Calculated properties

According to r2SCAN, Y$_{3}$FeIn$_{2}$Al$_{3}$ (space group P$\bar{6}$2m) has a net magnetic moment μ of 0.00 μB/atom.
According to r2SCAN, CsNb4O6 (space group P4/mmm) has a net magnetic moment μ of 0.00 μB/atom.
At the r²SCAN+rVV10 level, Ga$_{4}$Si$_{9}$P$_{10}$Te$_{3}$ (space group P4$_{2}$/mmc) shows a net magnetic moment μ of 0.00 μB/atom.
At the PBEsol level, ZnNi$_{2}$Sb (space group Fm$\bar{3}$m) (on the lattice of MgNi2Sb) shows a net magnetic moment μ of 0.00 μB/atom.
At the PBEsol level, Ti$_{2}$Si (space group I4/mcm) shows a net magnetic moment μ of 0.00 μB/atom.
According to r2SCAN, V$_{2}$Rh$_{5}$Pt (space group Amm2) has a net magnetic moment μ of 0.00 μB/atom.
According to r2SCAN, BaTi$_{5}$GaN$_{2}$ (space group Pbcm) has a net magnetic moment μ of 0.00 μB/atom.
At the PBEsol level, B2 NiMn shows a net magnetic moment μ of 2.16 μB/atom.
According to r²SCAN+U, chromium monoxide (CrO) (space group Cccm) has a net magnetic moment μ of 0.00 μB/atom.
According to r2SCAN, U$_{2}$ReGe$_{10}$ (space group P4/mmm) has a net magnetic moment μ of 0.00 μB/atom.
At the rev-vdW-DF2 level, Sr$_{2}$NiO$_{2}$Br$_{2}$ (space group I4/mmm) (spins alternating (001) planes) shows a net magnetic moment μ of 0.00 μB/atom.
At the HSE06+D3 level, CuInSi$_{2}$P$_{4}$ (space group I$\bar{4}$2m) shows a net magnetic moment μ of 0.00 μB/atom.
At the r2SCAN level, Ta$_{2}$MnFe$_{3}$ (space group P6$_{3}$/mmc) shows a net magnetic moment μ of 0.34 μB/atom.
According to r²SCAN+U, Na$_{4}$CuO$_{3}$ (space group Immm) has a net magnetic moment μ of 0.00 μB/atom.
At the r2SCAN level, Li2GdScF8 (space group I-4) shows a net magnetic moment μ of 0.58 μB/atom.
At the r2SCAN level, Sc$_{5}$AlSn$_{3}$ (space group P6$_{3}$/mcm) shows a net magnetic moment μ of 0.00 μB/atom.